With HSE06, we obtain for PtRb₂H₆ (space group No. 225) a volume of 17.4 Å³/atom.
Calculations on ordered InP₀.₂₅Sb₀.₇₅ (space group No. 160) (-0.75% uniaxial strain along [0001]) with PET-OMat-S (machine-learned potential) yield a volume of 33.8 Å³/atom.
Calculations on ScAgKBr₆ (space group No. 5) with r2SCAN+rVV10 yield a volume of 32.2 Å³/atom.
Calculations on C₁₀H₆N₄O₄S₂ (space group No. 14) with r2SCAN+rVV10 yield a volume of 10.7 Å³/atom.
With r²SCAN, we obtain for In₃RhMg₄ (space group No. 123) a volume of 20.5 Å³/atom.
With r²SCAN, we obtain for CaPb₂B₂O₆ (space group No. 12) a volume of 13.2 Å³/atom.
With r²SCAN, we obtain for AlTaP₂O₁₂S (space group No. 9) a volume of 13.2 Å³/atom.
With r²SCAN, we obtain for Al₃CuIr₂Zr₂Hf (space group No. 38) a volume of 16.9 Å³/atom.